DFT results

When HgAg2SiO4 in Fmm2 is calculated with r2SCAN meta-GGA, the net magnetic moment is 0.00 μB/formula unit.